Simulation summary

Ca4Cd (No. 2) was studied in PBEsol, where its volume of the conventional unit cell equals 176.0 Å³ and its number of atoms in the cell equals 5.

Ta2NbW5Os (C2/m) was studied in r2SCAN, where its volume of the conventional unit cell equals 587.2 Å³, its number of formula units Z equals 4 and its volume per atom equals 16.31 Å³.

Lu4FeCo3C4 (P42/mmc) was studied in r2SCAN, where its volume of the conventional unit cell equals 344.6 Å³ and its number of atoms in the cell equals 24.

AgMg3PdVO4(PO4)2 (C2/c) was studied in r2SCAN+rVV10, where its volume of the conventional unit cell equals 895.2 Å³, its number of formula units Z equals 4 and its volume per atom equals 11.19 Å³.

TlHgCl3 (P3121) was studied in r2SCAN+rVV10, where its volume of the conventional unit cell (15 atoms) equals 427.0 Å³.

TaNiCo2Cu2 (No. 44) was studied in MACE-MPA-0 (machine-learned potential), where its volume of the conventional unit cell (Z = 2) equals 147.5 Å³.

Ca2PdO2Cl2 (I4/mmm) was studied in PBE, where its volume of the conventional unit cell equals 247.1 Å³ and its number of formula units Z equals 2.

CaLuPt (No. 139) was studied in r2SCAN, where its volume of the conventional unit cell (Z = 4) equals 309.6 Å³ and its volume per atom equals 25.80 Å³.

Within PET-OMAD-S (machine-learned potential), V4GaPb (No. 123) is found to have a volume of the conventional unit cell (Z = 1) of 89.66 Å³.

InSbS4 (No. 12) was studied in PBEsol, where its volume of the conventional unit cell (Z = 2) equals 272.9 Å³.

V2Ir3Cu3 (No. 115) was studied in PET-OMat-S (machine-learned potential), where its volume of the conventional unit cell equals 105.8 Å³, its number of formula units Z equals 1 and its volume per atom equals 13.22 Å³.

Ta2V2WCr (No. 99) was studied in r2SCAN, where its volume of the conventional unit cell equals 89.85 Å³, its number of formula units Z equals 1 and its volume per atom equals 14.97 Å³.

Within vdW-DF-C09, Zn3CuO4 (No. 221) is found to have a volume of the conventional unit cell of 75.91 Å³ and a number of formula units Z of 1.

Within MACE-MPA-0 (machine-learned potential), Ta5NbCN2 (P1) is found to have a volume of the conventional unit cell of 123.9 Å³, a number of atoms in the cell of 9 and a volume per atom of 13.77 Å³.

Within r2SCAN+D3(BJ)-ATM, Ru2B3 (P63/mmc) is found to have a volume of the conventional unit cell of 92.99 Å³ and a number of atoms in the cell of 10.

LaCu2Al3 (No. 191) was studied in LDA, where its volume of the conventional unit cell (Z = 1) equals 100.4 Å³ and its volume per atom equals 16.74 Å³.